formula; space group; functional; result
V2ZnPd5; I4/mmm; vdW-DF2; "unit-cell volume 259.3 Å³; number of formula units Z 2; volume per atom 16.21 Å³"
In3AsP2; No. 36; PET-OMAD-S (machine-learned potential); "volume of the conventional unit cell 631.5 Å³; number of formula units Z 4; volume per atom 26.31 Å³"